Calculated properties

When neutral V(Se) (site 2 of 2) in Cd7S4Se2Te (#160) (42-atom cell, μi = μi(pure element)) is calculated with hybrid DFT (HSE06), the defect formation enthalpy ΔHf is 3.10 eV.
When a neutral N vacancy in Na3W7N12 (P-31m) (N-rich) is calculated with DFT (r2SCAN), the defect formation enthalpy ΔHf is 1.37 eV.
We ran DFT (LDA) on neutral Ni(Ge) in Ni5Ge2 (#66) (28-atom simulation cell, Ni-rich chemical potentials) (remark: doubtful: it includes the strain energy of another functional's geometry) and found that its defect formation enthalpy ΔHf is 0.63 eV.
We ran r2SCAN+SOC on a neutral Cu vacancy in Y5AgCu2 (I4/mcm) (32-atom cell, from the pure elements) (remark: doubtful: it includes the strain energy of another functional's geometry) and found that its defect formation enthalpy ΔHf is 1.09 eV.
We ran DFT (r2SCAN) on neutral V(Hf) in Sc18Hf4Zn41 (#143) (Hf-rich growth conditions) and found that its defect formation enthalpy ΔHf is 0.64 eV.
We ran hybrid DFT (HSE06) on a neutral Cu vacancy (4-fold site) in La2Cu3Ga4Ge (P-4m2) (40-atom cell, from the pure elements) (remark: doubtful: it includes the strain energy of another functional's geometry) and found that its defect formation enthalpy ΔHf is 0.74 eV.
We ran DFT (r2SCAN) on neutral V(O) in Ba3Ru2IrO9 (#166) (O-rich growth conditions) and found that its defect formation enthalpy ΔHf is 3.12 eV.
When neutral V(As) (site 1 of 2) in Ga6AlP5As2 (#8) (42-atom cell, μi = μi(pure element)) is calculated with r2SCAN+D3(BJ)-ATM, the defect formation enthalpy ΔHf is 3.82 eV.
When neutral V(Ba) in Ba5Ta2O9(O2) (#15) (Wyckoff position 8f (0.01, 0.16, 0.48), in the Ba-rich limit) is calculated with DFT (r2SCAN), the defect formation enthalpy ΔHf is 6.24 eV.
When neutral Ag(Mg) in Mg2Ag5Cu (#55) (32-atom cell, μi = μi(pure element)) is calculated with SCAN+rVV10 (remark: doubtful: it includes the strain energy of another functional's geometry), the defect formation enthalpy ΔHf is 0.62 eV.
When a neutral Te vacancy in Ho6CoTe2 (P-62m) (Te-rich) is calculated with r2SCAN+rVV10, the defect formation enthalpy ΔHf is 4.59 eV.
When neutral V(Y) in YZn3P3 (#194) (Y-rich growth conditions) is calculated with DFT (r2SCAN), the defect formation enthalpy ΔHf is 3.96 eV.
When neutral Sc(Rh) (site 2 of 2) in Sc4FeRh3 (#139) (32-atom cell, μi = μi(pure element)) is calculated with hybrid DFT (HSE06) (remark: doubtful: it includes the strain energy of another functional's geometry), the defect formation enthalpy ΔHf is 3.74 eV.
When a neutral Nb vacancy in TiNbO4 (Pmma) (24-atom cell, from the pure elements) is calculated with r2SCAN+D3(BJ)-ATM, the defect formation enthalpy ΔHf is 4.96 eV.
When neutral V(C) in Sm2Mo2C3 (#14) (C-rich growth conditions) is calculated with DFT (r2SCAN), the defect formation enthalpy ΔHf is 1.97 eV.
When neutral Sb(Sc) in ScPd6Sb (#123) (32-atom cell, μi = μi(pure element)) is calculated with N12 (remark: doubtful: it includes the strain energy of another functional's geometry), the defect formation enthalpy ΔHf is 1.20 eV.
When neutral V(Hg) (next to 1 S and 3 Se) in ordered HgS0.25Se0.75 (#25) (32-atom cell, μi = μi(pure element)) is calculated with DFT (PBEsol) (remark: doubtful), the defect formation enthalpy ΔHf is 1.84 eV.
When a neutral Cu vacancy (site 2 of 2) in Au2Cu (P-62m) (27-atom cell, Au-rich) is calculated with DFT (r2SCAN), the defect formation enthalpy ΔHf is 0.34 eV.
When neutral V(In) in InGa4AlAs6 (#6) (48-atom cell, μi = μi(pure element)) is calculated with DFT (PBEsol), the defect formation enthalpy ΔHf is 2.74 eV.
When a neutral O vacancy in Y2Ru2O7 (Fd-3m) (site 48f at 0.41 0.12 0.12, O-rich) is calculated with DFT (r2SCAN), the defect formation enthalpy ΔHf is 4.10 eV.
When a neutral Ta vacancy (next to 4 Ta and 4 W) in Ta3W (P4/mmm) (32-atom cell, W-rich) is calculated with MACE-MPA-0 (machine-learned potential), the defect formation enthalpy ΔHf is 3.74 eV.
We ran DFT (r2SCAN) on neutral V(As) in ordered In0.75Al0.25As0.5Sb0.5 (#42) (32-atom cell, μi = μi(pure element)) and found that its defect formation enthalpy ΔHf is 2.90 eV.
We ran DFT (r2SCAN) on neutral Vac(Ag) in RbAgCuVTe4 (#40) (Ag-rich growth conditions) and found that its defect formation enthalpy ΔHf is 0.68 eV.
We ran SevenNet-0 (machine-learned potential) on a neutral O vacancy (next to 4 Cu) in Cu5ZnO8 (F-43m) (28-atom cell, from the pure elements) and found that its defect formation enthalpy ΔHf is 0.31 eV.
When a neutral Co vacancy (next to 5 Fe and 3 Ge) in Fe2Co3Ge (P-3m1) (36-atom cell, from the pure elements) is calculated with DFT (r2SCAN) (remark: doubtful), the defect formation enthalpy ΔHf is 1.04 eV.
When a neutral O vacancy in pre-perovskite PbTiO3 (I4/m) (site 8h at 0.21 0.33 0, O-rich) is calculated with DFT (r2SCAN), the defect formation enthalpy ΔHf is 4.65 eV.
We ran DFT (LDA) on a neutral H interstitial in Ge5Te6 (C2/m) (33-atom cell, Ge-rich) (remark: doubtful: it includes the strain energy of another functional's geometry) and found that its defect formation enthalpy ΔHf is 0.02 eV.
When neutral Sn(Ge) (site 2 of 6) in ordered Sn0.25Ge0.75 (#156) (32-atom simulation cell, Sn-rich chemical potentials) is calculated with DFT (PBEsol), the defect formation enthalpy ΔHf is 0.19 eV.
We ran r2SCAN+SOC on neutral Mo(Nb) (next to 6 Mo, 6 Nb and 2 Pt) in Nb6Mo5Pt (#12) (24-atom cell, μi = μi(pure element)) (remark: doubtful: it includes the strain energy of another functional's geometry) and found that its defect formation enthalpy ΔHf is 0.56 eV.
When neutral V(Pd) (site 1 of 3) in Fe3Pd5 (#65) (32-atom simulation cell, Fe-rich chemical potentials) is calculated with DFT (r2SCAN), the defect formation enthalpy ΔHf is 1.47 eV.
We ran DFT (r2SCAN) on neutral V(Ag) in Ba4Ag4Si2Te9 (#55) (Ag-rich growth conditions) and found that its defect formation enthalpy ΔHf is 0.03 eV.
We ran r2SCAN+SOC on neutral Sc(i) in ScPd5Si (#123) (28-atom cell, μi = μi(pure element)) (remark: doubtful: it includes the strain energy of another functional's geometry) and found that its defect formation enthalpy ΔHf is -0.57 eV.